Simulation summary

Formula	Symmetry	Theory	Result
tetragonal La₂RhPd₃P₄	P-4m2	r²SCAN	main component Vzz of the EFG tensor at La -1.99 ×10²¹ V/m²; asymmetry parameter of the electric field gradient at La 0.69; La quadrupolar coupling magnitude 9.91 MHz; maximum lanthanum nuclear quadrupole resonance (NQR) frequency 2.02 MHz; main component Vzz of the EFG tensor at Rh -2.67 ×10²¹ V/m²; asymmetry parameter of the electric field gradient at Rh 0.00
tetragonal CrHfN₂	I4₁/amd	r²SCAN	main component Vzz of the EFG tensor at N 2.72 ×10²¹ V/m²; asymmetry parameter of the electric field gradient at N 0.72; N quadrupolar coupling magnitude 1.34 MHz; maximum nitrogen nuclear quadrupole resonance (NQR) frequency 1.25 MHz
BaFeRuP2	I-4m2	r²SCAN	main component Vzz of the EFG tensor at Ru 4.11 ×10²¹ V/m²; asymmetry parameter of the electric field gradient at Ru 0.00; Ru quadrupolar coupling magnitude 45.7 MHz; maximum ruthenium nuclear quadrupole resonance (NQR) frequency 13.7 MHz; main component Vzz of the EFG tensor at P 0.68 ×10²¹ V/m²; asymmetry parameter of the electric field gradient at P 0.37
SrPd7Sn2P2	C2/m	r²SCAN	main component Vzz of the EFG tensor at P -1.28 ×10²¹ V/m²; asymmetry parameter of the electric field gradient at P 0.05
tetragonal CaAgZnGa₂	I-4m2	r²SCAN	main component Vzz of the EFG tensor at Zn -0.57 ×10²¹ V/m²; asymmetry parameter of the electric field gradient at Zn 0.00; Zn quadrupolar coupling magnitude 1.67 MHz; maximum zinc nuclear quadrupole resonance (NQR) frequency 0.501 MHz; main component Vzz of the EFG tensor at Ga -0.29 ×10²¹ V/m²; asymmetry parameter of the electric field gradient at Ga 0.36
Cs4Rb3KBr8	R-3m	r2SCAN+rVV10	main component Vzz of the EFG tensor at Rb 1.16 ×10²¹ V/m²; asymmetry parameter of the electric field gradient at Rb 0.39; Rb quadrupolar coupling magnitude 3.73 MHz; maximum rubidium nuclear quadrupole resonance (NQR) frequency 1.91 MHz; main component Vzz of the EFG tensor at K 0.31 ×10²¹ V/m²; asymmetry parameter of the electric field gradient at K 0.00
orthorhombic WFeRuIr	Pmmm	r²SCAN	main component Vzz of the EFG tensor at W 5.10 ×10²¹ V/m²; main component Vzz of the EFG tensor at Fe 5.40 ×10²¹ V/m²; asymmetry parameter of the electric field gradient at Fe 0.40; main component Vzz of the EFG tensor at Ru 4.83 ×10²¹ V/m²; asymmetry parameter of the electric field gradient at Ru 0.20
trigonal Lu₂CBr₂	P-3m1	r2SCAN+rVV10	main component Vzz of the EFG tensor at Br 5.62 ×10²¹ V/m²; asymmetry parameter of the electric field gradient at Br 0.00; Br quadrupolar coupling magnitude 41.9 MHz; maximum bromine nuclear quadrupole resonance (NQR) frequency 21.0 MHz
tetragonal Zr₄NS	I4₁md	r²SCAN	main component Vzz of the EFG tensor at N 0.61 ×10²¹ V/m²; asymmetry parameter of the electric field gradient at N 0.63; N quadrupolar coupling magnitude 0.300 MHz; maximum nitrogen nuclear quadrupole resonance (NQR) frequency 0.272 MHz; main component Vzz of the EFG tensor at S -1.43 ×10²¹ V/m²; asymmetry parameter of the electric field gradient at S 0.32
monoclinic CsZnFe₂Cl₈	C2/m	r2SCAN+U+rVV10	main component Vzz of the EFG tensor at Cs -7.15 ×10²¹ V/m²; asymmetry parameter of the electric field gradient at Cs 0.76; Cs quadrupolar coupling magnitude 0.593 MHz; maximum cesium nuclear quadrupole resonance (NQR) frequency 0.119 MHz; main component Vzz of the EFG tensor at Zn -1.78 ×10²¹ V/m²; asymmetry parameter of the electric field gradient at Zn 0.40
tetragonal RuPd₂Al₃	P4/mmm	r²SCAN	main component Vzz of the EFG tensor at Ru 2.95 ×10²¹ V/m²; asymmetry parameter of the electric field gradient at Ru 0.00; Ru quadrupolar coupling magnitude 32.8 MHz; maximum ruthenium nuclear quadrupole resonance (NQR) frequency 9.83 MHz; main component Vzz of the EFG tensor at Pd -3.05 ×10²¹ V/m²; asymmetry parameter of the electric field gradient at Pd 0.00
HgCd2O2Cl2	C2/m	r²SCAN	main component Vzz of the EFG tensor at Cl 3.65 ×10²¹ V/m²; asymmetry parameter of the electric field gradient at Cl 0.78; Cl quadrupolar coupling magnitude 7.22 MHz; maximum chlorine nuclear quadrupole resonance (NQR) frequency 3.96 MHz